Simulation summary

With MACE-MPA-0 (machine-learned potential), we obtain for a neutral Mg-on-Co antisite in MgVRuCo (F-43m) (32-atom cell, from the pure elements) a ΔE_f of 0.90 eV.

Calculations on a neutral Zr vacancy in Zr3Ti2Ga3 (P63/mcm) (Zr-rich) with r²SCAN yield a ΔE_f of 3.76 eV.

Calculations on a neutral vacant C site (Va_C) in ScTi₂V₃Ga₃C₃ (Cmc2₁) (under carbon-rich conditions) with r²SCAN yield a ΔE_f of 3.10 eV.

Calculations on a neutral Au-on-Pd antisite in Pd3Au3Ag (P63/m) (28-atom cell, from the pure elements) with HSE06 (remark: doubtful: it includes the strain energy of another functional's geometry) yield a ΔE_f of -0.01 eV.

With r2SCAN+rVV10, we obtain for a neutral vacant Se site (Va_Se) in Tb₅HgSe₄ (I4/m) (under selenium-rich conditions) a ΔE_f of 4.88 eV.

With MS1, we obtain for a neutral vacant La site (Va_La) (20-fold site) in La₃Ag₂Al₇ (R3̄m) (48-atom supercell, referenced to the pure elements) (remark: doubtful: it includes the strain energy of another functional's geometry) a ΔE_f of 3.49 eV.

With SevenNet-l3i5 (machine-learned potential), we obtain for a neutral vacant Sn site (Va_Sn) (site 1 of 4) in Sn₁₂GeSiO₁₆ (P3m1) (30-atom supercell, referenced to the pure elements) a ΔE_f of 2.67 eV.

Calculations on a neutral Mg vacancy in CaMg3SiN4 (I41/a) (site 16f at 0.02 0.09 0.06, Mg-rich) with r²SCAN yield a ΔE_f of 5.06 eV.

Calculations on the neutral B interstitial (Bᵢ) in TiNi₂CuAl₂ (Amm2) (24-atom supercell, referenced to the pure elements) with HSE06 (remark: doubtful: it includes the strain energy of another functional's geometry) yield a ΔE_f of 1.45 eV.

Calculations on neutral antisite Ge on the Sn sublattice (Ge_Sn) (site 2 of 3) in Sn₃Ge₂ (I4̄m2) (Sn-rich limit, 30-atom supercell) with LDA (remark: doubtful: it includes the strain energy of another functional's geometry) yield a ΔE_f of 0.11 eV.

With r2SCAN+D3(BJ)-ATM, we obtain for a neutral Cd-on-Sn antisite in CdSnZnO3 (P21/m) (24-atom cell, from the pure elements) a ΔE_f of 1.37 eV.

Calculations on a neutral Te vacancy in a sheet of Cu2TeCl6 (36-atom cell, from the pure elements) with PBEsol yield a ΔE_f of 1.00 eV.

Calculations on a neutral vacant Ge site (Va_Ge) (site 3 of 4) in SnGe₇ (P4̄m2) (Ge-rich limit, 32-atom supercell) with SG4 (remark: doubtful: it includes the strain energy of another functional's geometry) yield a ΔE_f of 2.25 eV.

Calculations on a neutral vacant Zn site (Va_Zn) (next to 3 S and 1 Se) in Zn₅S₂SeTe₂ (R3m) (40-atom supercell, referenced to the pure elements) with PET-OMAD-S (machine-learned potential) yield a ΔE_f of 2.73 eV.

Calculations on neutral antisite Ga on the Ag sublattice (Ga_Ag) (site 2 of 4) in Sr₂Ag₅Ga₃ (P4̄m2) (30-atom supercell, referenced to the pure elements) with PBEsol yield a ΔE_f of -0.31 eV.

Calculations on a neutral vacant Se site (Va_Se) (site 4 of 6) in BaB₂SiSe₆ (P1) (30-atom supercell, referenced to the pure elements) with PET-OMat-S+D3(BJ) (machine-learned potential) yield a ΔE_f of 2.17 eV.

Calculations on neutral antisite Mg on the Al sublattice (Mg_Al) in Mg₂Al₂Se₃Te₂ (P3̄m1) (63-atom supercell, referenced to the pure elements) with r²SCAN (remark: doubtful: it includes the strain energy of another functional's geometry) yield a ΔE_f of 0.50 eV.

With rev-vdW-DF2, we obtain for a neutral vacant Sr site (Va_Sr) in SrAu₃Ag₂ (P6/mmm) (36-atom supercell, referenced to the pure elements) (remark: doubtful: it includes the strain energy of another functional's geometry) a ΔE_f of 2.80 eV.

Calculations on a neutral vacant C site (Va_C) (next to 1 Si and 3 Ti) in TiSi₂NbC₄ (P3m1) (32-atom supercell, referenced to the pure elements) with r2SCAN+rVV10 yield a ΔE_f of 1.37 eV.

Calculations on neutral antisite As on the Cu sublattice (As_Cu) in BaCuAs (P6₃/mmc) (24-atom supercell, referenced to the pure elements) with SG4 (remark: doubtful: it includes the strain energy of another functional's geometry) yield a ΔE_f of -0.23 eV.

With r²SCAN, we obtain for a neutral vacant Zr site (Va_Zr) in ZrPd₅Ga (P4/mmm) (28-atom supercell, referenced to the pure elements) a ΔE_f of 5.37 eV.

Calculations on a neutral vacant Si site (Va_Si) (site 3 of 3) in Co₂Ni₂Si₃Ge₅ (Cm) (36-atom supercell, referenced to the pure elements) with PET-OMat-S (machine-learned potential) yield a ΔE_f of 1.35 eV.

With r²SCAN, we obtain for a neutral vacant Sr site (Va_Sr) in SrPd₂P₂ (I4/mmm) (under strontium-rich conditions) a ΔE_f of 3.65 eV.

Calculations on the neutral Zn self-interstitial (Znᵢ) in La₂Zn₄InGa₃ (P4̄m2) (30-atom supercell, referenced to the pure elements) with BEEF-vdW (remark: doubtful: it includes the strain energy of another functional's geometry) yield a ΔE_f of 2.28 eV.